crystal, space group, functional, remark, result
AuMgSi2Sr, I-4m2, DFT (r2SCAN), -, bulk elastic modulus 74 GPa
amorphous Al54Hf46 oxynitride with 31% N, -, r2SCAN+rVV10, a learned potential made the glass, isochoric specific heat capacity from harmonic phonons at 500 K 0.447 J g⁻¹ K⁻¹; isochoric specific heat capacity from harmonic phonons at 600 K 0.467 J g⁻¹ K⁻¹